Simulation summary

[DFT (r2SCAN)] Ti4Ni3Rh in Im-3m, No. 229: total spin moment = 0.00 μB per formula unit
[DFT (r2SCAN)] BiPo in P-3m1: magnetic moment per formula unit = 0.00 μB
[r²SCAN+rVV10] Mn3Fe in Immm, No. 71: total spin moment per formula unit = 0.00 μB
[r²SCAN+rVV10] YSc2Se3Cl3 in P-1, No. 2: magnetic moment per formula unit = 0.00 μB
[DFT (r2SCAN)] SOCl3 in P1, No. 1: magnetic moment = 0.00 μB/formula unit
[mBJ] MgNiO2 in P3m1 (remark: another spin order may be lower): net magnetic moment = 2.0 μB per formula unit
[DFT (PBE)] CoP2O6 in C2/c (remark: other calculations of this phase find no net moment): net magnetic moment = 3.00 μB/formula unit
[PBE+U] Mn4V2O13 in Fmmm (remark: another spin order may be lower): total magnetic moment per formula unit = 12.01 μB